Formula	Symmetry	Functional	Remark	Result	experimental value
Hg3FrCl7	C2/m, #12	r2SCAN+rVV10	-	energy above the convex hull 25 meV/atom; mass per unit volume 5.76 g/cm3; energy of formation including the spin-orbit interaction -1.109 eV/atom	-
VUSr2O6	P2_1/c, #14	r2SCAN+U	-	energy above the convex hull 0.0 meV/atom; mass per unit volume 6.77 g/cm3	-
CsNaSe	P4/nmm	r2SCAN+rVV10	-	energy above the convex hull 0.0 meV/atom; cohesive energy 2.88 eV/atom; mass per unit volume 3.96 g/cm3	-
PbFCl-type BaBrF	-	r2SCAN+rVV10	-	energy above the convex hull 0.0 meV/atom; cohesive energy 5.01 eV/atom; mass per unit volume 5.25 g/cm3	density = 4.96 g/cm³ (291 K)
Sn2W3Cl14	P1	r2SCAN+U+rVV10	-	energy above the convex hull 70 meV/atom; mass per unit volume 4.19 g/cm3	-
zircon-type VTmO4	-	DFT-r2SCAN	4f levels left out	energy above the convex hull 0.0 meV/atom; mass per unit volume 6.15 g/cm3	-
Cs3Pb2I5Cl2	I4/mmm	r2SCAN+rVV10	-	energy above the convex hull 82 meV/atom; cohesive energy 2.93 eV/atom; mass per unit volume 4.34 g/cm3; energy of formation including the spin-orbit interaction -1.351 eV/atom	-
Na2H2P2O7	Fddd, #70	DFT-r2SCAN	-	energy above the convex hull 0.0 meV/atom; cohesive energy 4.69 eV/atom; mass per unit volume 2.58 g/cm3	-
Cs2PaUS6	Fm-3m	r2SCAN+rVV10	-	energy above the convex hull 0.0 meV/atom; cohesive energy 5.05 eV/atom; mass per unit volume 5.34 g/cm3; energy of formation including the spin-orbit interaction -1.770 eV/atom	-
Bi4Se5S	C2/m, #12	r2SCAN+rVV10	-	energy above the convex hull 87 meV/atom; cohesive energy 3.03 eV/atom; mass per unit volume 7.06 g/cm3; energy of formation including the spin-orbit interaction -0.255 eV/atom	-
GaBiSe3	Ama2, #40	r2SCAN+rVV10	-	energy above the convex hull 35 meV/atom; cohesive energy 3.27 eV/atom; mass per unit volume 5.92 g/cm3; energy of formation including the spin-orbit interaction -0.474 eV/atom	-
Ba5Sb2O2	C2/m, #12	r2SCAN+rVV10	-	energy above the convex hull 95 meV/atom; cohesive energy 4.44 eV/atom; mass per unit volume 5.30 g/cm3; energy of formation including the spin-orbit interaction -1.946 eV/atom	-
Cs2RbAlCl6	Fm-3m	r2SCAN+rVV10	-	energy above the convex hull 15 meV/atom; cohesive energy 3.60 eV/atom; mass per unit volume 3.18 g/cm3	-
Pa2SeBr8	C2/m, #12	r2SCAN+rVV10	-	energy above the convex hull 63 meV/atom; cohesive energy 4.06 eV/atom; mass per unit volume 4.47 g/cm3; energy of formation including the spin-orbit interaction -1.504 eV/atom	-
FeZnCu4Ge2S8	Amm2, #38	DFT-r2SCAN	-	energy above the convex hull 2 meV/atom; cohesive energy 3.84 eV/atom; mass per unit volume 4.37 g/cm3	-
RbCaPuCl6	P-31c	r2SCAN+rVV10	-	energy above the convex hull 50 meV/atom; cohesive energy 4.17 eV/atom; mass per unit volume 3.24 g/cm3; energy of formation including the spin-orbit interaction -2.530 eV/atom	-
PuBiLi2O6	R-3, #148	DFT-r2SCAN	-	energy above the convex hull 42 meV/atom; cohesive energy 4.65 eV/atom; mass per unit volume 7.24 g/cm3; energy of formation including the spin-orbit interaction -2.083 eV/atom	-
RuAcRa2O6	R-3, #148	DFT-r2SCAN	-	energy above the convex hull 0.0 meV/atom; cohesive energy 5.53 eV/atom; mass per unit volume 8.65 g/cm3; energy of formation including the spin-orbit interaction -2.548 eV/atom	-
ScSbO4	P21/c	DFT-r2SCAN	-	energy above the convex hull 0.0 meV/atom; cohesive energy 5.55 eV/atom; mass per unit volume 5.40 g/cm3; energy of formation including the spin-orbit interaction -2.549 eV/atom	-
BiSr3KO6	R-3c, #167	DFT-r2SCAN	-	energy above the convex hull 1 meV/atom; cohesive energy 4.60 eV/atom; mass per unit volume 5.72 g/cm3; energy of formation including the spin-orbit interaction -2.232 eV/atom	-
GaCrV	I4mm, #107	DFT-r2SCAN	-	energy above the convex hull 0.0 meV/atom; cohesive energy 3.87 eV/atom; mass per unit volume 6.93 g/cm3	-
VRa2F6	P2_1/c, #14	r2SCAN+U	-	energy above the convex hull 34 meV/atom; mass per unit volume 6.18 g/cm3; energy of formation including the spin-orbit interaction -3.700 eV/atom	-
Al2CrS4	P-1	DFT-r2SCAN	-	energy above the convex hull 45 meV/atom; cohesive energy 4.32 eV/atom; mass per unit volume 3.13 g/cm3	Al2CrS4 (spinel, Fd-3m): density = 3.18 g/cm³ (X-ray density)
IrSrGe	P4/nmm, #129	r2SCAN+rVV10	-	energy above the convex hull 17 meV/atom; cohesive energy 5.18 eV/atom; mass per unit volume 8.15 g/cm3; energy of formation including the spin-orbit interaction -0.633 eV/atom	-
LaCeAs2O8	I-4m2, #119	r2SCAN+U	-	energy above the convex hull 12 meV/atom; mass per unit volume 5.19 g/cm3	-
Na2SrMgBi2	Pmc21	r2SCAN+rVV10	-	energy above the convex hull 0.0 meV/atom; cohesive energy 2.58 eV/atom; mass per unit volume 5.19 g/cm3; energy of formation including the spin-orbit interaction -0.707 eV/atom	-
C8H10F2N6O3	P-1, #2	r2SCAN+rVV10	-	energy above the convex hull 174 meV/atom; cohesive energy 4.78 eV/atom; mass per unit volume 1.81 g/cm3	-
FeF6	C2/c	r2SCAN+U+rVV10	-	energy above the convex hull 59 meV/atom; mass per unit volume 2.97 g/cm3	-
K2TlPaSe4	P2/m	r2SCAN+rVV10	-	energy above the convex hull 15 meV/atom; cohesive energy 4.11 eV/atom; mass per unit volume 5.50 g/cm3; energy of formation including the spin-orbit interaction -1.364 eV/atom	-
C10H7BrClNO	P-1	r2SCAN+rVV10	-	energy above the convex hull 314 meV/atom; cohesive energy 5.03 eV/atom; mass per unit volume 1.91 g/cm3	-
ZnGd2BaO5	Pnma, #62	DFT-r2SCAN	-	energy above the convex hull 0.0 meV/atom; cohesive energy 5.95 eV/atom; mass per unit volume 7.71 g/cm3	-
KUB2O6	R-3, #148	r2SCAN+U	-	energy above the convex hull 27 meV/atom; mass per unit volume 4.67 g/cm3	-